| Compound | Symmetry | Functional | Result |
|---|---|---|---|
| Cs3La3TeS5 | Cm | MACE-MPA-0 (machine-learned potential) | cell volume (24 atoms) 844.0 Å³ |
| Cu2HgGeSe2S2 | C2 | r²SCAN | cell volume V 343.8 Å³; number of atoms in the cell 16; volume per atom 21.49 Å³ |
| Na2GeO2Te | Cmc21 | r²SCAN | cell volume V (Z = 4) 472.1 Å³ |
| SrMg2 | Imma | r²SCAN | volume of the unit cell (Z = 4) 397.1 Å³ |
| Cs6O2BrCl | R3 | r²SCAN+rVV10 | cell volume (hexagonal axes) 1077 Å³; number of atoms in the cell 30 |
| NbTa3O8 | Cm | MACE-MPA-0 (machine-learned potential) | unit cell volume 324.2 Å³; number of formula units Z 2; volume per atom 13.51 Å³ |
| Si2C | I-4m2 | SOGGA11 | unit-cell volume (Z = 4) 153.5 Å³ |
| PbCd3Se2Te2 | Pm | GGA-PBE | unit cell volume (16 atoms) 564.4 Å³; volume per atom 35.28 Å³ |